With self-consistent phonons (a learned potential corrected by r2SCAN, on DFT's structure as the potential relaxed it when warm), we obtain for chalcopyrite copper indium telluride (CuInTe2) (temperature: 300) a vibrational free energy F_vib at room temperature (SCPH, r²SCAN-corrected ML potential) of -55.1 meV/atom, a SCPH phonon entropy Sph(300 K) from an ML potential with an r²SCAN correction of 174.0 J/(mol K) and a temperature above which the structure is dynamically stable by SCPH with a machine-learning potential corrected to r2SCAN of 0.0 K. As measured, it has a standard entropy of 180.8 J/(mol K) (298 K, integrated from measured Cp, low-temperature calorimetry).